First-principles data

Formula & Space group & Method & Bulk modulus K [GPa] \\
\hline
Hf5W & P4/mmm & PBEsol & 122 \\